HSE06+D3 run on C3H9ClSi (P2_1/m) (remark: doubtful: two programs disagree under rVV10) finished: unit cell volume (Z = 2) = 313.0 Å³, volume per atom = 11.18 Å³
r2SCAN+rVV10 run on α-Ce(SO4)2·4H2O finished: unit cell volume = 1792 Å³, number of formula units Z = 8, volume per atom = 9.740 Å³
GFN1-xTB (tight binding) run on AlB4N5 (I-4) finished: unit cell volume = 137.8 Å³, number of formula units Z = 2
r²SCAN run on La4AuAg2Ga (R-3m) finished: unit cell volume (hexagonal axes, Z = 3) = 654.8 Å³
PBEsol run on CsCu3O2 (P-3m1) finished: unit cell volume (Z = 1) = 122.8 Å³
r²SCAN run on Fe3Rh3Pt2 (R-3m) finished: unit cell volume (hexagonal axes) = 330.5 Å³, number of atoms in the cell = 24
MACE-MPA-0 (machine-learned potential) run on Re2Cr (P-3m1) finished: unit cell volume = 42.71 Å³, number of formula units Z = 1
PBEsol run on NbW (Cmmm) finished: unit cell volume = 65.69 Å³, number of atoms in the cell = 4
r2SCAN+rVV10 run on Rh2SiSe5 (Cm) finished: unit cell volume = 329.1 Å³, number of formula units Z = 2
HISS run on CsLiMgS2 (C2/m) finished: unit cell volume = 497.2 Å³, number of formula units Z = 4
r2SCAN+rVV10 run on LiAl4Sb4Br (Pmn2_1) finished: unit cell volume = 570.6 Å³, number of atoms in the cell = 20
PET-OMAD-S (machine-learned potential) run on BeMgCd2Te4 (Cm) finished: unit cell volume (Z = 2) = 490.5 Å³